Compound  Space group  Theory  Result
Ag4CaSrGe2S8  P222, No. 16  DFT-PBEsol  cell volume V (16 atoms) 340.8 Å³; volume per atom 21.30 Å³
Cd3S2Se  P3m1  DFT-PBEsol  conventional cell volume (6 atoms) 155.5 Å³
Ni7Hf3P4  C2/m, No. 12  DFT (r2SCAN)  conventional cell volume 352.0 Å³; number of formula units Z 2
cesium tin fluoride  R3c, No. 161  DFT (r2SCAN)  volume of the unit cell (hexagonal axes) 699.0 Å³; number of atoms in the cell 30